Computed values

Task: estimate the r2SCAN meta-GGA result for Ni2Ge [Pnma] (at 600 K) (remark: metallic, and in good metals electrons carry most of the heat; by r2SCAN, their part is 33 W/(m K) at 300 K; the lattice part leaves out scattering by electrons, so may be too high).
Answer: κ_lat 1.4 W/m-K, isotopically pure lattice thermal conductivity 1.4 W/m-K, lattice thermal conductivity at a grain size of 100 nm 1.3 W/m-K, phononic thermal diffusivity 0.41 mm²/s, C_V per unit volume 3.52 MJ/(m³ K) and heat-capacity-weighted mean anharmonic linewidth relative to frequency (%) 7.9

Task: estimate the r2SCAN meta-GGA result for AlAu3Y [P21/m, #11].
Answer: nearest-neighbour Au–Al distance 2.54 Å and nearest-neighbour Y–Au distance 3.04 Å

Task: estimate the HSE06+SOC result for electrons in SrGeO4H2 [I-42d].
Answer: Seebeck coefficient S at T = 600 K and doping concentration 1e+18 cm⁻³ -473 μV/K, Seebeck coefficient S at T = 600 K and doping concentration 1e+19 cm⁻³ -278 μV/K and Seebeck coefficient S at T = 600 K and doping concentration 1e+20 cm⁻³ -110 μV/K

Q: What does LAK give for Zr substituting for Sr in SrAg5 [F-43m] (1 in 4) (remark: doubtful: it includes the strain energy of another functional's geometry)?
A: The substitution energy E_sub is 2.05 eV.

Q: What does r2SCAN+rVV10 give for SnSr3Te4 [R-3m, #166]?
A: The density ρ is 5.15 g/cc, the energy above the lowest-energy combination of other phases is 32 meV atom⁻¹ and the cohesive energy (E_coh) is 3.98 eV atom⁻¹.

Task: estimate the r2SCAN meta-GGA result for a (1 0 0) slab of rock-salt BaTe [Fm-3m, #225].
Answer: γ_surf 0.29 J/m2

Task: estimate the GW (G0W0@HSE06) result for Cl4Si [I-43m, #217] (1 GPa).
Answer: theoretical lowest direct band-gap energy E_dir 9.986 eV

Task: estimate the r2SCAN+rVV10 result for C11H20N2O4 [P-1, #2].
Answer: C24 -0.1 GPa, C25 0.5 GPa, C26 0.3 GPa, C34 -3.1 GPa, C35 -1.1 GPa and C36 -0.8 GPa

Task: estimate the r2SCAN meta-GGA result for ScPd14Au [P4/mmm].
Answer: optical reflectivity R at 450 nm 58 %, optical reflectivity R at 550 nm 66 %, optical reflectivity R at 633 nm 69 % and optical reflectivity R at 650 nm 69 %

Q: What does DD-RSH-CAM give for an O atom occupying a N lattice site in CMgN2 [R-3m, #166] (remark: further charges may be stable)?
A: The trap level E_t − E_v (+1/−1) is 4.10 eV, the trap depth E_c − E_t (+1/−1) is 2.63 eV, the trap level E_t − E_v (−1/−2) is 5.57 eV, the trap depth E_c − E_t (−1/−2) is 1.17 eV, the trap level E_t − E_v (−2/−3) is 5.99 eV and the trap depth E_c − E_t (−2/−3) is 0.75 eV.

Task: estimate the DFT-LDA result for AgCsH2I4 [I422, #97] (at the lattice parameters of CsKH2I4).
Answer: theoretical E_g 0.70 eV

Task: estimate the r2SCAN meta-GGA result for the Mössbauer hyperfine parameters of 193Ir in FeIrO6Tl [P312, #149].
Answer: δ_IS (Ir, rel. to Ir metal) 0.66 mm/s

Q: What does HSE06+D3(BJ) give for Se2Te2TiZr [P2/m, #10]?
A: The mean atomic volume is 24.3 Å³/atom.

Task: estimate the r2SCAN meta-GGA result for CuPt2Sn [P4/mmm, #123].
Answer: real part of the relative permittivity at 633 nm 2.2 and imaginary relative permittivity (2nk) at 633 nm 20

Q: What does r2SCAN+rVV10 give for the KCuO2(010) (Cmcm)/KN3(112) (I4/mcm) interface?
A: The work of separation W_sep is 0.338 J/m2, the closest atomic contact across the interface is 2.67 Å and the interface dipole potential is -1.89 eV.

Q: What does r2SCAN with HSE06 band edges give for a F atom occupying an O lattice site in Au3O6Sc [P-1, #2] (Wyck. 2i, x/a = 0.24, y/b = 0.69, z/c = 0.15) (remark: further charges may be stable)?
A: The trap level E_t − E_v (+1/0) is 1.36 eV and the trap depth E_c − E_t (+1/0) is 1.18 eV.

Q: What does r2SCAN+U+rVV10 give for CdCl2-type Cl2Co [R-3m, #166]?
A: The maximum local magnetic moment is 2.67 Bohr magnetons, the magnetization is 0.00 T and the FM stabilisation energy against the most favourable competing order is -1 meV per magnetic atom.
In the lab, it shows an ordered moment of 3.1 μB (rhombohedral, for Co, neutron diffraction).

Q: What does r2SCAN meta-GGA give for GaIrMgTi [F-43m, #216]?
A: The B/G is 3.09, the longitudinal acoustic velocity is 4.82 km/s, the transverse sound velocity is 2.29 km/s, the mean acoustic wave velocity is 2.58 km/s, the T_D is 309 K and the glass limit of κ_lat is 0.85 W/m-K.

Task: estimate the r2SCAN meta-GGA result for Er3Ni13B2 [P6/mmm].
Answer: compression modulus 176 GPa

Task: estimate the r2SCAN+D3(BJ) result for a 2D sheet of ordered In0.75Ga0.25Se [Cm, #8] (1L nanosheet).
Answer: cleavage energy 0.26 J/m2

Q: What does DFT (PBEsol) give for Br2Cl4KMoRb [C2, #5] (uniaxial strain ε = +1.2% along [001])?
A: The mean atomic volume is 28.1 Å³/atom.

Q: What does r2SCAN meta-GGA give for Al2Ca6In [Immm, #71]?
A: The mean Bader basin volume V_Bader of Ca is 19.6 Å³, the mean Bader basin volume V_Bader of In is 67.9 Å³ and the mean Bader basin volume V_Bader of Al is 52.7 Å³.

Task: estimate the r2SCAN+rVV10 result for amorphous As16Ge14Se70 (remark: a learned potential made the glass).
Answer: harmonic phonon specific heat at 500 K 0.316 J/g·K and harmonic phonon specific heat at 600 K 0.317 J/g·K

Q: What does r2SCAN+rVV10 give for the NiSi2(111) (Fm-3m)/Li2O(111) (Fm-3m) interface (remark: this method failed a lab check: work of separation)?
A: The work of separation W_sep is 0.901 J/m2.

Q: What does MACE-MPA-0 (machine-learned potential) give for Y3SbO6 [R-3]?
A: The mean atomic volume is 15.6 Å³/atom.

Task: estimate the r2SCAN meta-GGA result for a (10-12) slab of Ru7W [P-6m2, #187].
Answer: γ_surf 3.22 J/m2

Q: What does DFT (PBEsol) give for Hf2ZrTa3Ti6 [Cmmm]?
A: The minimum optical phonon frequency ω_min at the Γ point (imaginary modes negative) is 17.48 cm⁻¹.

Task: estimate the r2SCAN+rVV10 result for LiTl2Cl3 [Pnma].
Answer: mean atomic volume 26.8 Å³/atom

Task: estimate the r2SCAN meta-GGA result for BaRhBi [Pnma].
Answer: mean atomic volume 27.1 Å³/atom

Task: estimate the r2SCAN+rVV10 result for a-Hf23.3Si14.3O36.8N25.6 (remark: a learned potential made the glass).
Answer: minimum thermal conductivity at 300 K (Cahill-Pohl model) 0.99 W/m-K, Cahill–Pohl κ_min(T → ∞) 1.1 W/m-K, longitudinal wave velocity 5.24 km/s and transverse acoustic velocity 2.77 km/s

Task: estimate the HSE06 hybrid DFT result for AgNbS2 [P63/mmc, #194].
Answer: theoretical smallest valence-to-conduction band separation at the same k-point 0.99 eV and theoretical fundamental gap including spin–orbit effects 0.00 eV

Task: estimate the HSE06 hybrid DFT result for CNTaV [P-3m1, #164].
Answer: mean atomic volume 10.0 Å³/atom